Computed values

Q: What does r2SCAN give for Y2PtAl8 in P4/mmm?
A: The energy above the ground-state hull is 42 meV per atom, the E_coh is 4.47 eV/atom, the Fermi-level density of states is 0.27 per eV per atom, the bare electronic specific heat coefficient γ is 7.0 mJ/(mol K²), the density ρ is 4.78 g/cm^3 and the formation energy E_f calculated with spin–orbit coupling (SOC) is -0.592 eV/atom.

Task: estimate the r2SCAN result for VPd in P4/mmm.
Answer: energy above the ground-state hull 37 meV per atom, E_coh 4.61 eV/atom, Fermi-level density of states 1.09 per eV per atom, bare electronic specific heat coefficient γ 5.16 mJ/(mol K²) and density ρ 9.02 g/cm^3

Q: What does r2SCAN give for SrInGe in C2/m?
A: The energy above the ground-state hull is 29 meV per atom, the E_coh is 3.26 eV/atom, the Fermi-level density of states is 0.19 per eV per atom, the bare electronic specific heat coefficient γ is 1.32 mJ/(mol K²) and the density ρ is 5.60 g/cm^3.

Task: estimate the PBEsol+DMFT at 600 K with a fixed double counting, paramagnetic result for β-iron monoboride in Pnma, No. 62.
Answer: DMFT bandgap E_g in the PM phase 0.0 eV, DMFT mass renormalization 2.40, γ per formula unit (DMFT) 21.0 mJ/(mol K²), maximum DMFT instantaneous local moment √⟨m_z²⟩ 1.92 Bohr magnetons and long-lived local magnetic moment (DMFT) 0.94 Bohr magnetons
Experiment gives it a band gap of 0 eV (a metal, no gap) and a Sommerfeld coefficient of 10.33 mJ/(mol K²).

Q: What does PBEsol+DMFT give for VMoHfTe6 in P3m1, No. 156?
A: The Sommerfeld coefficient γ is 23.346 mJ/(mol K²).

Task: estimate the r2SCAN result for Al3CuNb12 in Pmmm, No. 47.
Answer: energy above the ground-state hull 49 meV per atom, E_coh 5.89 eV/atom, Fermi-level density of states 1.17 per eV per atom, bare electronic specific heat coefficient γ 44.2 mJ/(mol K²) and density ρ 7.59 g/cm^3

Q: What does r2SCAN give for Ga2LaSb in P4/mmm, No. 123?
A: The energy above the ground-state hull is 192 meV per atom, the E_coh is 3.64 eV/atom, the Fermi-level density of states is 0.34 per eV per atom, the bare electronic specific heat coefficient γ is 3.20 mJ/(mol K²), the density ρ is 6.85 g/cm^3 and the formation energy E_f calculated with spin–orbit coupling (SOC) is -0.600 eV/atom.

Q: What does r²SCAN+rVV10 give for γ-indium(III) selenide (In2Se3)?
A: The isochoric heat capacity C_V at T = 50 K is 53.0 J/(mol K), the isochoric heat capacity C_V at T = 100 K is 91.0 J/(mol K), the isochoric heat capacity C_V at T = 200 K is 114.0 J/(mol K), the isochoric heat capacity C_V at T = 298 K is 119.5 J/(mol K), the isochoric heat capacity C_V at T = 600 K is 123.5 J/(mol K) and the isochoric heat capacity C_V at T = 1000 K is 124.0 J/(mol K).
As measured, In2Se3 (phase not stated) has a heat capacity of 126 J/(mol K).

Task: estimate the r2SCAN result for NiCuSe2 in Pc, No. 7.
Answer: energy above the ground-state hull 80 meV per atom, E_coh 3.62 eV/atom, Fermi-level density of states 0.49 per eV per atom, bare electronic specific heat coefficient γ 4.64 mJ/(mol K²) and density ρ 6.93 g/cm^3

Q: What does PET-OMAD-S (machine-learned potential) give for vanadium diarsenide (VAs2) in C2/m, No. 12?
A: The lowest zone-center optical phonon frequency (negative if imaginary) is 143.6 1/cm, the mean linear thermal expansivity at 300 K is 8.206 ppm/K, the mean Gruneisen parameter ⟨γ⟩ (300 K) is 1.264, the heat capacity C_p at 300 K is 69.03 J/(mol K) and the entropy at 298.15 K is 82.44 J/(mol K).

Task: estimate the PBEsol+DMFT result for SnNiAuAg in P3m1, No. 156.
Answer: Sommerfeld coefficient γ 4.100 mJ/(mol K²)

Task: estimate the r²SCAN+rVV10 result for Fr3Te2Se2 in P-1, No. 2.
Answer: energy above the ground-state hull 62 meV per atom, Fermi-level density of states 0.60 per eV per atom, bare electronic specific heat coefficient γ 9.87 mJ/(mol K²), density ρ 5.73 g/cm^3 and formation energy E_f calculated with spin–orbit coupling (SOC) -0.900 eV/atom

Task: estimate the r²SCAN+rVV10 result for CuLaSrTe2Se in Cmcm, No. 63.
Answer: isochoric heat capacity C_V at T = 50 K 76.2 J/(mol K), isochoric heat capacity C_V at T = 100 K 121.8 J/(mol K), isochoric heat capacity C_V at T = 200 K 141.6 J/(mol K), isochoric heat capacity C_V at T = 298 K 145.8 J/(mol K), isochoric heat capacity C_V at T = 600 K 148.8 J/(mol K) and isochoric heat capacity C_V at T = 1000 K 149.4 J/(mol K)

Q: What does PET-OMAD-S (machine-learned potential) give for α-NaFeO2-type HfSrN2?
A: The entropy at 298.15 K is 92.92 J/(mol K).

Q: What does r2SCAN give for MnCu2SiS4 in I-42m, No. 121?
A: The vibrational entropy at 50 K is 24.8 J/(mol K), the vibrational entropy at 100 K is 74.4 J/(mol K), the vibrational entropy at 200 K is 161.6 J/(mol K), the vibrational entropy at 298 K is 228.0 J/(mol K), the vibrational entropy at 600 K is 357.6 J/(mol K) and the vibrational entropy at 1000 K is 457.6 J/(mol K).

Task: estimate the r²SCAN+rVV10 result for SrAu3Bi3 in P63/m.
Answer: energy above the ground-state hull 2 meV per atom, E_coh 3.37 eV/atom, Fermi-level density of states 0.23 per eV per atom, bare electronic specific heat coefficient γ 3.85 mJ/(mol K²), density ρ 11.55 g/cm^3 and formation energy E_f calculated with spin–orbit coupling (SOC) -0.352 eV/atom

Task: estimate the r2SCAN result for ZnPt2SrSi2 in P-3m1, No. 164.
Answer: energy above the ground-state hull 74 meV per atom, E_coh 4.77 eV/atom, Fermi-level density of states 0.28 per eV per atom, bare electronic specific heat coefficient γ 3.90 mJ/(mol K²), density ρ 8.90 g/cm^3 and formation energy E_f calculated with spin–orbit coupling (SOC) -0.758 eV/atom

Task: estimate the PBEsol+DMFT result for an ultrathin sheet of SnNbHf2S8 in P2/m, No. 10 (1 layer).
Answer: Sommerfeld coefficient γ 10.55 mJ/(mol K²)

Task: estimate the r2SCAN result for Zn5Cu2Pd in I4/mmm, No. 139.
Answer: energy above the ground-state hull 15 meV per atom, E_coh 2.64 eV/atom, Fermi-level density of states 0.26 per eV per atom, bare electronic specific heat coefficient γ 4.96 mJ/(mol K²) and density ρ 8.84 g/cm^3

Q: What does r2SCAN give for Ga4Rh3Ru in P4/mmm, No. 123?
A: The energy above the ground-state hull is 0.0 meV per atom, the E_coh is 4.92 eV/atom, the Fermi-level density of states is 0.21 per eV per atom, the bare electronic specific heat coefficient γ is 3.92 mJ/(mol K²) and the density ρ is 10.61 g/cm^3.

Task: estimate the r2SCAN result for MnBiS2Br in C2/m, No. 12.
Answer: vibrational entropy at 50 K 31.5 J/(mol K), vibrational entropy at 100 K 77.5 J/(mol K), vibrational entropy at 200 K 146.0 J/(mol K), vibrational entropy at 298 K 192.0 J/(mol K), vibrational entropy at 600 K 276.5 J/(mol K) and vibrational entropy at 1000 K 340.0 J/(mol K)

Task: estimate the r2SCAN result for CaMoNiP2 in I-4m2.
Answer: energy above the ground-state hull 88 meV per atom, E_coh 4.64 eV/atom, Fermi-level density of states 0.42 per eV per atom, bare electronic specific heat coefficient γ 4.95 mJ/(mol K²) and density ρ 4.96 g/cm^3

Q: What does r2SCAN give for Al9Ca2Sr in R-3m, No. 166?
A: The energy above the ground-state hull is 22 meV per atom, the E_coh is 3.46 eV/atom, the Fermi-level density of states is 0.43 per eV per atom, the bare electronic specific heat coefficient γ is 12.1 mJ/(mol K²) and the density ρ is 2.73 g/cm^3.

Task: estimate the r²SCAN+U result for Cr3NiLi2O8 in R-3m, No. 166.
Answer: energy above the ground-state hull 59 meV per atom, Fermi-level density of states 0.06 per eV per atom, bare electronic specific heat coefficient γ 2.1 mJ/(mol K²) and density ρ 4.29 g/cm^3